Computed values

We ran r2SCAN+SOC on InGaN2 (Pmn2_1) and found that its unit cell volume is 106.7 Å³ and its number of formula units Z is 2.

When RuRh3 (Pm-3m) is calculated with r²SCAN, the unit cell volume is 54.60 Å³ and the number of atoms in the cell is 4.

When Ca5Ga2N4 (Cmce) is calculated with r²SCAN, the unit cell volume is 771.9 Å³ and the number of atoms in the cell is 44.

We ran PBEsol on LaZn3Si (Fmm2) and found that its unit cell volume is 363.8 Å³, its number of formula units Z is 4 and its volume per atom is 18.19 Å³.

We ran r²SCAN on MnPt4Zn3 (P4/mmm) and found that its unit cell volume is 114.6 Å³ and its number of atoms in the cell is 8.

We ran r2SCAN+rVV10 on MgGeP2 (I-42d) and found that its unit cell volume is 350.1 Å³ and its number of atoms in the cell is 16.

When SrSnTe2 (P4/mmm) is calculated with LDA, the unit cell volume (Z = 1) is 131.1 Å³.

When Hf2ZrS3Se3 (Cm) is calculated with r2SCAN+D3(BJ), the unit cell volume (18 atoms) is 430.2 Å³.

When BaLaAl2O6 (P4/mmm) is calculated with r²SCAN, the unit cell volume (10 atoms) is 113.9 Å³.

We ran optB88-vdW on TiRh5 (Cmmm) and found that its unit cell volume is 172.2 Å³ and its number of atoms in the cell is 12.

We ran PBEsol on PdPtZnTe6 (P312) and found that its unit cell volume is 219.1 Å³, its number of formula units Z is 1 and its volume per atom is 24.34 Å³.

When C17H15AsO4 (P1) is calculated with rVV10 (remark: doubtful: the cell isn't fully relaxed), the unit cell volume is 353.2 Å³, the number of formula units Z is 1 and the volume per atom is 9.545 Å³.

We ran PBE on MoMnB8 (P2/m) and found that its unit cell volume (Z = 1) is 79.34 Å³.

When Lu2AlNbO7 (Cm) is calculated with r²SCAN, the unit cell volume is 312.0 Å³ and the number of formula units Z is 2.

We ran r²SCAN on RhAuZn2 (Fm-3m) and found that its unit cell volume (Z = 4) is 228.2 Å³.

When MnCu4S5 (I-4) is calculated with PBEsol, the unit cell volume is 335.1 Å³, the number of formula units Z is 2 and the volume per atom is 16.75 Å³.